DFT results

## face-centered cubic Zn
r²SCAN, with independent particles results
extinction coefficient κ of the film at a wavelength of 365 nm: 3.97
optical constant n of the film at a wavelength of 365 nm: 1.22

## LuGeSe3 (P-31m)
r²SCAN+rVV10 results
theoretical VBM–CBM gap: 1.44 eV

## Y(SeO4)F (C2/m), at 300 K
r²SCAN results
third-order anharmonic force in classically sampled thermal configurations as a percent of the harmonic force: 15

## HfZrSi2O8 (I-4m2), at 600 K
r²SCAN results
third-order anharmonic force in classically sampled thermal configurations as a percent of the harmonic force: 17
percentage share of four-phonon interactions in the scattering of heat-conducting phonons: 7
percentage of lattice thermal conductivity from wave-like tunnelling: 7

## 4H-CdBr2(0001) [4H polytype]/rhombohedral Al2O3(0001) junction
r²SCAN+rVV10 results
W_sep: 0.325 J/m2
shortest distance across the interface: 2.64 Å
interface dipole Δ: -0.544 eV

## stillwellite-type SrBAsO5
r²SCAN results
remark: has imaginary modes; without LO-TO splitting
highest phonon wavenumber at q = 0 (without LO–TO splitting): 1159 1/cm

## CsNaFeO3 (Cmcm)
r²SCAN+U shifted to the HSE06 gap results
theoretical absorption onset relative to the band gap: 0.00 eV
E_onset (direct absorption, α = 10/μm): 2.17 eV
η_max of an ideal 0.5 μm thick solar cell (direct transitions only): 27.5 %

## Rb3Tl3PbCl8 (R-3m)
r²SCAN+rVV10 results
minimum lead–chlorine bond distance d_min: 2.90 Å
minimum thallium–chlorine bond distance d_min: 3.20 Å
minimum rubidium–chlorine bond distance d_min: 3.24 Å

## HfPd5Sb (P4/mmm)
r²SCAN results
average Hf Bader charge: 1.87 e
average Pd Bader charge: -0.46 e
average Sb Bader charge: 0.43 e

## Ni2BiTe (P-6m2), (11-21) surface plane, slab: large
r²SCAN results
meta-GGA (r2SCAN) adsorption energy for *F: -0.24 eV

## Cr3Ir (Pm-3n)
HSE06+D3 results
spin magnetic moment of Cr: 2.91 μB

## AlGeTe3 (P-31m), at 300 K
r²SCAN+rVV10 results
median group velocity v_g of the heat carriers in the direction of maximum thermal conductivity: 1.8 km/s
τ_median of heat carriers along the axis of largest κ: 18 ps

## Ba3Pt2Ag4 (C2/m)
r²SCAN results
minimum platinum–silver bond distance d_min: 2.72 Å
minimum barium–platinum bond distance d_min: 3.34 Å
minimum barium–silver bond distance d_min: 3.39 Å

## BaLaGa (P4/nmm)
r²SCAN results
magnitude of the La quadrupole coupling constant: 20.4 MHz
highest-frequency La NQR line: 4.36 MHz
zz component of the Ga electric-field-gradient tensor in its principal axis system: 3.31 ×10²¹ V/m²
electric field gradient asymmetry η at the gallium nucleus: 0.00
magnitude of the Ga quadrupole coupling constant: 13.7 MHz
highest-frequency Ga NQR line: 6.84 MHz

## MgZnO2 (P4/mmm)
GGA-PBEsol results
remark: without LO-TO splitting
highest phonon wavenumber at q = 0 (without LO–TO splitting): 497 1/cm

## PtF5 (C2/c)
r²SCAN+rVV10 results
band-gap shift per unit pressure: -26.5 meV/GPa
theoretical hydrostatic deformation potential of the gap (dE_g/dlnV): 0.64 eV
theoretical change in the smallest direct energy gap per unit volumetric strain: 0.64 eV
normalized volume derivative of the magnetic moment, (V/M)(dM/dV): 0.24
bulk modulus −V(∂P/∂V): 24.1 GPa

## Cu12GeSi3 (P4/mmm)
r²SCAN results
energy width ΔE of the hyperbolic window: 0.00 eV
avg. Im ε_inter for λ from 800 to 2500 nm: 23

## TiPtZn2 (F-43m)
r²SCAN results
average Bader volume per Ti atom: 9.8 Å³
average Bader volume per Pt atom: 22.6 Å³
average Bader volume per Zn atom: 12.9 Å³

## Sr3Rh4Bi4 (I-43m)
r²SCAN+rVV10 results
magnetisation μ_0M: 0.081 T
P(E_F): 80 %

## Fr2NaYF6 (Fm-3m)
r²SCAN results
Y 4d PDOS per atom integrated over occupied states: 1.0
Y 4d-band center vs. VBM (occupied states): -1.54 eV
F 2p PDOS per atom integrated over occupied states: 5.7
F 2p-band center vs. VBM (occupied states): -0.65 eV

## C6H4AgN5 (P-1), (011) surface, ending in H over CH, CH, C and CN, from the bulk band edges
r²SCAN+rVV10 results
surface electron affinity (EA): 2.52 eV

## CaPdCu4 (F-43m)
r²SCAN results
remark: metallic, and in good metals electrons carry most of the heat
K/G: 2.44
speed of longitudinal sound waves: 4.77 km/s
transverse sound velocity: 2.45 km/s
Debye velocity: 2.75 km/s
T_D: 336 K
minimum lattice thermal conductivity: 0.91 W/(m K)

## Ti4MoAl (P4/mmm)
GGA-PBEsol results
(ρλ)_c: 48.89 10⁻¹⁶ Ω m²

## AgCu2AsS4 (I-42m), copper antisite on the arsenic site, in the growth that favours it most
r²SCAN with HSE06 band edges results
formation energy at the VBM for charge state -3: 4.17 eV
formation energy at the VBM for charge state -4: 5.95 eV